Calculated properties

Task: estimate the r²SCAN+D3(BJ)-ATM result for NaSSeY(11-20) surface in R3m (6.0 Å thick layer).
Answer: surface ionization energy 4.7 eV

Task: estimate the r²SCAN result for MnPd4Ti3 in P4/mmm.
Answer: magnetisation 0.20 T and spin polarisation at Fermi level -24 %

Task: estimate the r²SCAN+U shifted to the HSE06 gap result for Rb2Ni3F8 in C2/m.
Answer: refractive index at long wavelengths 1.46, electronic permittivity 2.13, refractive index at 589 nm 1.47, birefringence at long wavelengths 0.012, birefringence at 589 nm 0.012 and Abbe number 77

Task: estimate the PBEsol result for Na2O in Pnma.
Answer: lowest optical phonon at the zone centre (negative if imaginary) 90.17 cm⁻¹, mean lattice thermal conductivity at 300 K 1.743 W/(m K) and mean lattice thermal conductivity at 300 K with a single isotope of each element 1.744 W/(m K)

Task: estimate the PBEsol result for CuMgRhZn in Pmmm.
Answer: resistivity at 300 K 9 μΩ cm

Task: estimate the r²SCAN with HSE06 band edges result for V_O in BaBi2O6 in P-31m.
Answer: zero phonon line (hole capture at charge +1) 1.75 eV, relaxation energy (hole capture at charge +1) 0.82 eV, mean phonon energy (hole capture at charge +1) 42 meV, lower bound on the Huang Rhys factor (hole capture at charge +1) 19.5, classical barrier to nonradiative capture (hole capture at charge +1) 0.26 eV and emission peak if radiative (hole capture at charge +1) 0.93 eV

Q: What does r²SCAN give for KMnO2 in I-42d?
A: The volume is 14 Å³ per atom.

Task: estimate the r²SCAN result for HTi5 in Cmmm.
Answer: largest atomic moment 0.56 μB, magnetisation 0.00 T and size of the spin polarisation at Fermi level 0.00 %

Q: What does r²SCAN give for Cu2HfTeSeS in C2/m?
A: The field gradient Vzz (Se) is 10.4 ×10²¹ V/m², the field gradient's asymmetry (Se) is 0.62, the field gradient Vzz (S) is -7.39 ×10²¹ V/m², the field gradient's asymmetry (S) is 0.11, the quadrupole coupling size (S) is 12.4 MHz and the highest NQR line (S) is 6.21 MHz.

Q: What does r²SCAN give for Al3N4Sc in Cm?
A: The largest longitudinal e is 1.81 C/m², the largest longitudinal d is 12.1 pC/N, the largest shear d is 15.2 pC/N, the size of hydrostatic d is 2.7 pC/N, the largest longitudinal g is 98.0 mV m/N and the largest thickness coupling k2 is 11.8 %.

Task: estimate the HSE06 result for Ru2RhNiAl4 in Pmm2 (-3% uniaxial strain along [100]).
Answer: volume 13 Å³ per atom

Q: What does r²SCAN give for LaPd2InGa2 in P-3m1?
A: The interband ε2 (0.5 eV) is 52, the interband ε2 (0.75 eV) is 40, the interband ε2 (1 eV) is 23, the interband ε2 (1.25 eV) is 19, the interband ε2 (1.5 eV) is 15 and the interband ε2 (2 eV) is 13.

Task: estimate the strained cells' levels (r²SCAN, without spin-orbit coupling) result for Al2PbTe4 in Pccn (temperature: 600, bands: hse06, carriers: holes, doping: 19).
Answer: holes' deformation potential 1.5 eV

Q: What does r²SCAN+rVV10 give for I3N2PSr6 in C2/m?
A: The calculated least direct gap is 2.08 eV and the calculated band gap with spin-orbit coupling is 2.08 eV.

Task: estimate the PET-MAD-S 1.6 (machine-learned potential) result for Mg3SSe2 in Immm (pressure: 2.5 GPa).
Answer: mean lattice thermal conductivity at 300 K 7.566 W/(m K) and mean lattice thermal conductivity at 300 K with a single isotope of each element 7.755 W/(m K)

Task: estimate the r²SCAN+rVV10 result for O6SnTeTl2 in P-31c.
Answer: calculated least direct gap with spin-orbit coupling 2.43 eV

Q: What does r²SCAN with spin–orbit coupling give for Ag3Bi3SnSe8 in R-3m (remark: The undoped crystal's own electrons and holes change the coefficient by 10 μV/K or more up to 10¹⁹ per cm³ at 300 K, up to 10²⁰ at 600 K and up to 10²⁰ at 900 K, and the second set's often at heavier doping and lower temperature too. Those values hang on the gap, and on giving electrons and holes the same relaxation time. r2SCAN usually makes a gap too narrow. HSE06 gives these bands a gap of 0.45 eV)?
A: The undoped Seebeck coefficient (300 K) is 124 μV/K, the undoped Seebeck coefficient (600 K) is 99 μV/K and the undoped Seebeck coefficient (900 K) is 96 μV/K.

Task: estimate the r²SCAN with spin–orbit coupling result for CrRhZnGa in F-43m.
Answer: orbital moments (spins along a, Cr) -0.008 μB

Q: What does r²SCAN with spin–orbit coupling give for n-type carriers in svyatoslavite (Al2CaO8Si2)?
A: The Seebeck coefficient at 300 K (doping 1e+18 per cm³) is -406 μV/K, the Seebeck coefficient at 300 K (doping 1e+19 per cm³) is -216 μV/K and the Seebeck coefficient at 300 K (doping 1e+20 per cm³) is -69 μV/K.

Q: What does r²SCAN with HSE06 band edges give for V_Pb in O12Pb4Ti3Zr in I4mm (optimal growth conditions for forming the defect) (remark: further charges may be stable)?
A: The formation energy with Fermi level in mid gap is 0.39 eV.

Q: What does HSE06 give for a (10-10) film of La2Pd6Al (about 10 Å thick (on the ordered crystal's own axes), with Y for the outermost La)?
A: The density of states within about 0.2 eV of the Fermi level is 0.322 states/eV per atom.

Q: What does r²SCAN give for RbAg5S3 in P-62c?
A: The calculated least direct gap is 0.88 eV.

Task: estimate the r²SCAN+rVV10 result for CuLaTe2 in P-421m.
Answer: volume 32 Å³ per atom

Task: estimate the r²SCAN result for Ba3In2Sn2 in Immm.
Answer: resistivity times mean free path along worst axis 470 ×10⁻¹⁶ Ω m²

Task: estimate the PBEsol result for C54 TiGe2 in Fddd (-1.5% uniaxial strain along [001], other dimensions held).
Answer: density of states within about 0.2 eV of the Fermi level 0.342 states/eV per atom, energy relative to the unstrained cell 3.543 meV/atom and uniaxial stress, positive in tension -5.233 GPa

Q: What does r²SCAN give for N_O-V_O in bixbyite O3Sc2 (remark: N_O–v_O(+6) may not be converged)?
A: The metastable transition level above valence band (+6/+5) is 0.20 eV.

Q: What does r²SCAN+rVV10 give for the interface between CuAu(101) and calcium hexaboride-structured LaB6(111)?
A: The work of separation is 1.76 J/m², the work of adhesion (at most twice the metal's surface energy) is 1.76 J/m², the contact angle is 75 degrees and the spacing is 1.89 Å.

Q: What does r²SCAN give for Ag2GdSe4Y in Cmm2?
A: The largest spin moment within a sphere is 6.98 μB.

Task: estimate the r²SCAN result for Ba3CaIr2O9 in P-3m1.
Answer: field gradient Vzz (Ca) -0.74 ×10²¹ V/m², field gradient's asymmetry (Ca) 0.00, quadrupole coupling size (Ca) 0.732 MHz and highest NQR line (Ca) 0.157 MHz

Task: estimate the r²SCAN result for Ba2MgO6Se in Fm-3m.
Answer: vibrational free energy (50 K) 61 meV/atom, vibrational free energy (100 K) 59 meV/atom, vibrational free energy (200 K) 50 meV/atom, vibrational free energy (298 K) 33 meV/atom, vibrational free energy (600 K) -57 meV/atom and vibrational free energy (1000 K) -233 meV/atom

As measured, Cs2Se (phase not stated) has a cohesive energy of 2.85 eV per atom (heats of formation) and a density of 4.39 g/cm³ (pycnometric).
Q: What does r²SCAN+rVV10 give for Cs2Se in Pnma?
A: The energy above hull is 0.0 meV/atom, the cohesive energy is 2.74 eV/atom and the density is 4.46 g/cm³.

Task: estimate the r²SCAN result for Ta4GaSn2C2 in P-6m2.
Answer: density 11.35 g/cm³, energy above competing phases 113 meV/atom, cohesive energy 6.64 eV/atom and states at Fermi level 0.39 per eV per atom